Compound; Symmetry; Functional; Lowest plasma frequency of any direction [eV]; Highest plasma frequency of any direction [eV]; Plasma frequency along a [eV]; Plasma frequency along b [eV]; Plasma frequency along c [eV]; Root-mean-square Fermi velocity [10⁵ m/s]
Cu2Sb-type AlGeMn; P4/nmm, no. 129; r²SCAN; 3.54; 3.65; 3.54; 3.54; 3.65; 4.85